Simulation summary

Compound; Symmetry; Functional; Result
NH4Fe(HCO2)Cl2; #15; r²SCAN+U+rVV10; mean Fe spin moment together with the spin it induces in its surroundings 4 μB
Cl9PRe; #2; r²SCAN+rVV10; mean Re spin moment together with the spin it induces in its surroundings 3 μB
CuO6PdY2; #14; r²SCAN+U; mean Cu spin moment together with the spin it induces in its surroundings 1 μB
Cr2S4Ti; #8; DFT (r2SCAN); mean Ti spin moment together with the spin it induces in its surroundings 0.61 μB